Simulation summary

crystal, space group, method, remark, intrinsic σ/τ along the a axis at room temperature [×10¹⁸ per Ω m s], intrinsic σ/τ along the a axis at 600 K [×10¹⁸ per Ω m s], intrinsic σ/τ along the a axis at 900 K [×10¹⁸ per Ω m s], σcc/τ at zero doping and T = 300 K [×10¹⁸ per Ω m s], σcc/τ at zero doping and T = 600 K [×10¹⁸ per Ω m s], σcc/τ at zero doping and T = 900 K [×10¹⁸ per Ω m s]
CdInSbSe, R3m, HSE06+SOC, -, 0.020, 0.31, 0.94, 0.010, 0.18, 0.64
CsMo3S3, P6_3/m, r2SCAN+SOC, "The undoped crystal's own electrons and holes change the coefficient by 10 μV/K or more up to 10²⁰ per cm³ at 300 K, up to 10²⁰ at 600 K and up to 10²⁰ at 900 K, and the second set's often at heavier doping and lower temperature too. Those values, of which some even have their sign reversed, hang on the gap, and on giving electrons and holes the same relaxation time. r2SCAN usually makes a gap too narrow. HSE06 gives these bands a gap of 0.02 eV", 0.0054, 0.012, 0.020, 170, 210, 210